First-principles data

* ScOI (P4/nmm): r2SCAN+rVV10 average in-plane m_h* 0.40 m_e
* InGaPS (P-3m1): r2SCAN+rVV10 average in-plane m_h* 2.05 m_e